Calculated properties

formula & symmetry & case & experiment & functional & remark & result \\
\hline
Li$_{2}$MnGeSe$_{4}$ & I$\bar{4}$2m & - & - & r²SCAN & doubtful & hole eff. mass (directional harmonic avg.) 0.503 m0 \\
crystalline Mo$_{3}$AlN$_{4}$ on top of amorphous alumina, with 4.5 O/nm² at the interface & - & - & - & r2SCAN with HSE06 band edges & a learned potential made the glass; doubtful & p-type SBH 3.252 eV \\
Co$_{4}$AmO$_{8}$ & C2/m & - & - & r2SCAN+U & - & number of 3d electrons per cobalt atom in filled states 7.2; E$_{F}$-referenced center of mass of the occupied Co 3d partial DOS -2.59 eV; number of 6d electrons per americium atom in filled states 1.1; E$_{F}$-referenced center of mass of the occupied Am 6d partial DOS -4.70 eV; number of 5f electrons per americium atom in filled states 6.0; E$_{F}$-referenced center of mass of the occupied Am 5f partial DOS -1.72 eV \\
CsNdCdTe$_{3}$ & Cmcm & at 300 kelvin & - & r2SCAN+rVV10 & - & a-axis lattice thermal conductivity 1.4 W/m·K; b-direction phonon thermal conductivity k$_{ph}$ 0.40 W/m·K; c-axis lattice thermal conductivity 0.91 W/m·K \\
LiScZr$_{4}$Pt$_{4}$Sn$_{5}$ & R3m & - & - & r²SCAN & - & net magnetization 0.00 μ_B/atom \\
KTl$_{2}$TaSe$_{4}$ & I$\bar{4}$2m & - & - & N12-SX & - & theoretical largest E$_{g}$ near the Fermi energy 2.970 eV; theoretical gap between the highest occupied and lowest unoccupied levels 2.970 eV \\
CaNi$_{3}$Ge$_{2}$ & P6$_{3}$/mmc & - & - & r²SCAN & - & stiffness matrix element C$_{11}$ 197 GPa; stiffness matrix element C$_{12}$ 136 GPa; stiffness matrix element C$_{13}$ 46.0 GPa; stiffness matrix element C$_{33}$ 143 GPa; stiffness matrix element C$_{44}$ 44.1 GPa \\
InAl$_{2}$Sb$_{3}$ & Cmc2$_{1}$ & - & - & r2SCAN+rVV10 & - & modulus of rigidity 28 GPa; modulus of elasticity in tension 72 GPa \\
Ca$_{4}$CrIrV$_{2}$O$_{12}$ & P$\bar{1}$ & - & - & HSE06, on the structure from r2SCAN+U & - & electronic part of the relative permittivity (ε$_{el}$) 8.00 \\
MgCd$_{2}$Te$_{3}$ & Cc & - & - & r2SCAN + spin-orbit coupling & - & intrinsic Seebeck coefficient at 900 K with DOS scattering -876 μV K⁻¹ \\
LaFeCo2 & R-3m & - & - & optPBE-vdW & - & volume 17.9 Å^3/atom \\
MgAu$_{6}$Sn & P4/mmm & - & - & r²SCAN & - & Drude plasma frequency 6.64 eV; RMS Fermi velocity 9.81 ×10⁵ m/s; ρλ 11.4 ×10⁻¹⁶ Ω m²; ω$_{p}$,min 6.35 eV; ω$_{p}$,max 6.77 eV; resistivity × MFP along the best axis 10.9 ×10⁻¹⁶ Ω m² \\
rhombohedral GeTe & - & pressure: 1 GPa & GeTe (R3m): thermal conductivity = 3 W/(m K) (1e+21 carriers per cm³, 300 K, lattice part, pristine, p-type) & r²SCAN & - & lowest Γ-point phonon frequency excluding acoustic modes (imaginary reported as negative) 99.39 1/cm; phonon thermal conductivity along the c-axis at 300 K 2.568 W/m·K \\
Rb$_{2}$RhSe$_{2}$ & Immm & - & - & r2SCAN+rVV10 & - & E$_{hull}$ 52 meV per atom; E$_{coh}$ 3.48 eV per atom; mass density 4.99 g cm⁻³ \\
In4SnSe8 & P-4 & - & - & HSE06 & - & theoretical E$_{g}$ 1.53 eV \\
K$_{2}$PmPuTe$_{4}$ & P2/m & - & - & r2SCAN+rVV10 & 4f levels left out & E$_{hull}$ 0.0 meV per atom; mass density 5.56 g cm⁻³; net magnetisation without the 4f contribution 0.00 μB per formula unit \\